Simulation summary

When the Mössbauer hyperfine parameters of 99Ru in Sc4RuIn3 in P4/mmm, no. 123 is calculated with r2SCAN, the δ(Ru) relative to metallic Ru is -0.06 mm/s, the eQV_zz(Ru) is 0.51 mm/s, the electric field gradient (EFG) Vzz at ruthenium nuclei is 6.57 ×10²¹ V/m² and the asymmetry parameter of the electric field gradient at Ru is 0.00. We ran r2SCAN on the 99Ru Mössbauer spectrum of La5Ru in C2/m and found that its δ(Ru) relative to metallic Ru is -0.04 mm/s and its eQV_zz(Ru) is -1.25 mm/s. We ran r2SCAN on the Mössbauer hyperfine parameters of 99Ru in Fe2RuPt8 in C2/m, no. 12 and found that its δ(Ru) relative to metallic Ru is -0.44 mm/s, its eQV_zz(Ru) is 0.18 mm/s, its electric field gradient (EFG) Vzz at ruthenium nuclei is 2.29 ×10²¹ V/m² and its asymmetry parameter of the electric field gradient at Ru is 0.16. When the Mössbauer hyperfine parameters of 99Ru in Y3RuIn3Si2 in P-62m, no. 189 is calculated with r2SCAN, the δ(Ru) relative to metallic Ru is -0.47 mm/s, the eQV_zz(Ru) is 0.42 mm/s, the electric field gradient (EFG) Vzz at ruthenium nuclei is 5.45 ×10²¹ V/m² and the asymmetry parameter of the electric field gradient at Ru is 0.00. When the 99Ru Mössbauer spectrum of C13H14Cl2N2O2RuS in P-1 is calculated with r2SCAN+rVV10, the δ(Ru) relative to metallic Ru is -0.12 mm/s, the eQV_zz(Ru) is 0.99 mm/s, the electric field gradient (EFG) Vzz at ruthenium nuclei is 12.8 ×10²¹ V/m² and the asymmetry parameter of the electric field gradient at Ru is 0.87. When the Mössbauer hyperfine parameters of 99Ru in Ru2ZnSn in Fm-3m, no. 225 is calculated with r2SCAN, the δ(Ru) relative to metallic Ru is -0.69 mm/s and the eQV_zz(Ru) is 0.00 mm/s. When the Mössbauer hyperfine parameters of 99Ru in BaRuZnP in P4/nmm, no. 129 is calculated with r2SCAN, the δ(Ru) relative to metallic Ru is -0.36 mm/s, the eQV_zz(Ru) is 0.47 mm/s, the electric field gradient (EFG) Vzz at ruthenium nuclei is 6.04 ×10²¹ V/m² and the asymmetry parameter of the electric field gradient at Ru is 0.00. We ran r2SCAN on the Mössbauer hyperfine parameters of 99Ru in Y4MgRuCu2 in R-3m, no. 166 and found that its δ(Ru) relative to metallic Ru is 0.21 mm/s, its eQV_zz(Ru) is 0.36 mm/s, its electric field gradient (EFG) Vzz at ruthenium nuclei is 4.63 ×10²¹ V/m² and its asymmetry parameter of the electric field gradient at Ru is 0.00. When the Mössbauer hyperfine parameters of 99Ru in La6NiRu2Cl3 in C2/m, no. 12 is calculated with r2SCAN+rVV10, the δ(Ru) relative to metallic Ru is 0.57 mm/s, the eQV_zz(Ru) is -0.46 mm/s, the electric field gradient (EFG) Vzz at ruthenium nuclei is -5.97 ×10²¹ V/m² and the asymmetry parameter of the electric field gradient at Ru is 0.01. When the Mössbauer hyperfine parameters of 99Ru in Sc4RuCu in P4/mmm, no. 123 is calculated with r2SCAN, the δ(Ru) relative to metallic Ru is 0.04 mm/s, the eQV_zz(Ru) is 0.58 mm/s, the electric field gradient (EFG) Vzz at ruthenium nuclei is 7.51 ×10²¹ V/m² and the asymmetry parameter of the electric field gradient at Ru is 0.00. When the Mössbauer hyperfine parameters of 99Ru in TiFeRuIr in F-43m, no. 216 is calculated with r2SCAN, the δ(Ru) relative to metallic Ru is -0.22 mm/s and the eQV_zz(Ru) is 0.00 mm/s. We ran r2SCAN on the Mössbauer hyperfine parameters of 99Ru in Cr5Co6Ru in Cmmm, no. 65 and found that its δ(Ru) relative to metallic Ru is 0.08 mm/s, its eQV_zz(Ru) is 0.04 mm/s, its electric field gradient (EFG) Vzz at ruthenium nuclei is 0.52 ×10²¹ V/m² and its asymmetry parameter of the electric field gradient at Ru is 0.55. We ran r2SCAN on the Mössbauer hyperfine parameters of 99Ru in Ti3Ru2Ag in P4/mmm, no. 123 and found that its δ(Ru) relative to metallic Ru is 0.09 mm/s, its eQV_zz(Ru) is 0.06 mm/s, its electric field gradient (EFG) Vzz at ruthenium nuclei is 0.74 ×10²¹ V/m² and its asymmetry parameter of the electric field gradient at Ru is 0.00. When the Mössbauer hyperfine parameters of 99Ru in Ba2CeRuO6 in Fm-3m, no. 225 is calculated with r2SCAN, the δ(Ru) relative to metallic Ru is -0.20 mm/s, the eQV_zz(Ru) is -1.16 mm/s, the electric field gradient (EFG) Vzz at ruthenium nuclei is -15.0 ×10²¹ V/m² and the asymmetry parameter of the electric field gradient at Ru is 0.00. We ran r2SCAN on the Mössbauer hyperfine parameters of 99Ru in U2RuPt3Si4 in P-4m2, no. 115 and found that its δ(Ru) relative to metallic Ru is -0.38 mm/s, its eQV_zz(Ru) is -0.84 mm/s, its electric field gradient (EFG) Vzz at ruthenium nuclei is -10.9 ×10²¹ V/m² and its asymmetry parameter of the electric field gradient at Ru is 0.00. When the Mössbauer hyperfine parameters of 99Ru in Y2GeRuO8 in C2, no. 5 is calculated with r2SCAN, the δ(Ru) relative to metallic Ru is 0.33 mm/s, the eQV_zz(Ru) is 1.04 mm/s, the electric field gradient (EFG) Vzz at ruthenium nuclei is 13.5 ×10²¹ V/m² and the asymmetry parameter of the electric field gradient at Ru is 0.16.